First-principles data

* PdNiGe₂ in P2₁/m, no. 11, -3.6% uniaxial strain along [001]: PBEsol+DMFT Sommerfeld coefficient γ 2.900 mJ/(mol K²)
* Ac₅Mo₂O₁₂ in C2/m, no. 12: r2SCAN+U energy above the ground-state hull 7 meV atom⁻¹, electronic DOS g(EF) 0.06 per eV per atom, γ_bare 2.9 mJ/(mol K²), mass density 7.83 g/cc, heat of formation with spin-orbit effects included -3.222 eV atom⁻¹